Calculated properties

According to r2SCAN, Bi2Cr2Ca (Pmma) has a net moment of 0.00 μB/formula unit.

At the r2SCAN level, AgVTi2 (P4/mmm) shows a net moment of 1.06 μB/formula unit.

According to PBE, tetragonal CsPb2Br5 (I4/mcm) has a net moment of 0.00 μB/formula unit.

At the r2SCAN+rVV10 level, GaKSe2 (I-42d) shows a net moment of 0.00 μB/formula unit.